First-principles data

the AlAsP (P fraction 0.1875)/AlGaAs (Al fraction 0.3125) heterojunction (substrate: AlAs(001)) was studied in HSE06 + SOC, where its electron barrier from the first layer into the second equals 0.218 eV, its hole barrier from the first layer into the second equals -0.466 eV, its computed first layer's gap equals 1.939 eV and its computed second layer's gap equals 1.691 eV.
Within r²SCAN+rVV10, the (001) surface of C12H24MgO2 [P-1] (ending in H over H2C) is found to have a tensile surface stress averaged over directions of -0.2 N/m.
Within r²SCAN+U, NiTeO₃ [Pnma] is found to have a formation energy of -1.18 eV per atom.
Ta4GeB [P4/mcc] was studied in r2SCAN meta-GGA, where its electrons per atom (filled shells, Ta 5d) equals 4.0, its band centre from the Fermi level (filled shells, Ta 5d) equals -2.60 eV, its electrons per atom (filled shells, Ge 4s) equals 1.2, its band centre from the Fermi level (filled shells, Ge 4s) equals -10.11 eV, its electrons per atom (filled shells, Ge 4p) equals 2.9 and its band centre from the Fermi level (filled shells, Ge 4p) equals -4.47 eV.
SrCaNCl [R3m] was studied in DFT (PBEsol), where its static dielectric constant equals 14.4.
The (111) surface of Ti8Tc3Ni5 [Pm-3m] was studied in r2SCAN meta-GGA, where its surface energy equals 2.35 J/m².
Within r2SCAN meta-GGA, CoSi [C2/m] is found to have a density of states within about 0.4 eV of the Fermi level of 0.508 states/eV per atom.
Within r2SCAN meta-GGA, Ga₂Mg₃Ba [C2/m] is found to have a states at the Fermi level per eV per atom of its element (Ba 5d) of 0.52, a states at the Fermi level per eV per atom of its element (Ga 4s) of 0.024 and a states at the Fermi level per eV per atom of its element (Ga 4p) of 0.80.
Within r2SCAN meta-GGA, C40 TaGe₂ (evaluated at temperature T = 600 K) is found to have a cubic forces at classical thermal displacements percent of harmonic of 19, a four phonon percent of heat carrying phonons scattering of 10 and a tunnelling percent of conductivity of 5.
Cs₃IO₅ [Cmcm] was studied in r2SCAN meta-GGA, where its electrons per atom (filled shells, Cs 5p) equals 5.9, its band centre from the valence band top (filled shells, Cs 5p) equals -7.00 eV, its electrons per atom (filled shells, I 5p) equals 1.6, its band centre from the valence band top (filled shells, I 5p) equals -5.34 eV, its electrons per atom (filled shells, O 2p) equals 5.1 and its band centre from the valence band top (filled shells, O 2p) equals -1.96 eV.
Within rev-vdW-DF2, SnSe [P6₃mc] is found to have an elastic constant C44 of 13.65 GPa and a Poisson's ratio (Hill average) of 0.264. Measurements on SnSe (α, Pnma) find a Poisson's ratio of 0.22.
Within r2SCAN meta-GGA, Sr₅Ge₂N₆ [C2/c] (evaluated at temperature T = 300 K) is found to have a lattice thermal conductivity (a) of 1.2 W/(m K), a lattice thermal conductivity (b) of 1.0 W/(m K) and a lattice thermal conductivity (c) of 1.1 W/(m K).